Calculated properties

| formula | space group | method | remark | result |
|---|---|---|---|---|
| FeSb2O4 | P42/mbc, #135 | r2SCAN+U | - | magnetic moment per formula unit 0.00 μB |
| LiAs | P21/c, #14 | r2SCAN | - | total magnetic moment 0.00 μB per formula unit |
| Co6Ga2Al4ZnIn | C2/m | r2SCAN | another spin order may be lower | total magnetic moment 1.97 μB per formula unit |
| YNi3B2 | P6/mmm, #191 | r2SCAN | - | total magnetic moment per formula unit 0.00 μB |
| MnNi7 | Fm-3m, #225 | r2SCAN | - | net magnetic moment 8.57 μB per formula unit |
| ErVB3 | P21/m, #11 | PBE | 4f moments left out | total spin moment 0.00 μB/formula unit |
| PbTi3O7 | P21/m, #11 | r2SCAN+rVV10 | - | total spin moment per formula unit 0.00 μB |
| La2CoCrO6 | P21/c, #14 | r2SCAN | - | total magnetic moment 3.0 μB per formula unit |